Simulation summary

## InFeMn7Nb3 (P3m1), (01-11) surface plane
r2SCAN results
surface energy: 2.12 J/m2

## SnIrRuMg (F-43m), (110) surface plane, 6.7 Å thick
PBEsol results
surface energy: 1.88 J/m2